1. IrNi5 in P-62m: r2SCAN meta-GGA M_tot per f.u. 4.58 μB
2. RuInO₄ in P2₁/c: DFT (PBEsol) (remark: other calculations of this phase find no net moment) M_tot per f.u. 0.91 μB
3. Hg₂CdTe₂S in Cmc2₁: r2SCAN+rVV10 M_tot per f.u. 0.00 μB
4. FePd₆Ir in P4/mmm: OFR2 (remark: another spin order may be lower) M_tot per f.u. 3.42 μB
5. BaGe₂ (barium digermanide) in P-3m1: r2SCAN meta-GGA M_tot per f.u. 0.00 μB
6. Ca₂TiO₄ in Pbca: r2SCAN meta-GGA M_tot per f.u. 0.00 μB
7. Sr₂TiFeO₆ in P4/mmm: DFT (PBEsol) (remark: doubtful) M_tot per f.u. 2.77 μB
8. LaNi₂ in P6/mmm: DFT (PBE) M_tot per f.u. 0.00 μB
9. Zr₄TiSn₂Sb₂ in C222₁: r2SCAN meta-GGA M_tot per f.u. 0.00 μB
10. RuCoNi in C2/m: r2SCAN+rVV10 (remark: another spin order may be lower) M_tot per f.u. 3.2 μB
11. AlB2-type titanium diboride: r2SCAN meta-GGA M_tot per f.u. 0.00 μB
12. MgS in P4: r2SCAN meta-GGA M_tot per f.u. 0.00 μB
13. Ti2Cu5Pd in I4/mmm: r2SCAN meta-GGA (remark: another spin order may be lower) M_tot per f.u. 2.82 μB
14. NaAgO₂ in Cmcm: r2SCAN+rVV10 M_tot per f.u. 0.00 μB
15. V₃Cr₂Mn in P4/mmm: r2SCAN meta-GGA M_tot per f.u. 1.38 μB
16. Sr₃Zr₂RuO₉ in P4/mmm: r2SCAN meta-GGA (remark: another spin order may be lower) M_tot per f.u. 2.16 μB
17. HfZrV₂H₈ in R-3m: DFT-LDA (remark: doubtful) M_tot per f.u. 0.00 μB
18. YRu₄B₄ in P4₂/nmc: r2SCAN meta-GGA M_tot per f.u. 0.00 μB
19. UNiGa5 in P4/mmm: PBEsol+SOC (remark: not the ground state) M_tot per f.u. 0.56 μB
20. FeCoB in Fmmm: DFT (PBEsol) M_tot per f.u. 2.73 μB
21. V₄AuC₂S in P-6m2: r2SCAN meta-GGA M_tot per f.u. 0.00 μB
22. VCoNiAl in F-43m: r2SCAN meta-GGA M_tot per f.u. 3.0 μB
23. TiV6CrRu8 in Pm-3m: r2SCAN meta-GGA M_tot per f.u. 6.66 μB
24. Li₂Mg₁₁Cd₄Ge₂Te₁₈ in C222: r2SCAN meta-GGA M_tot per f.u. 0.00 μB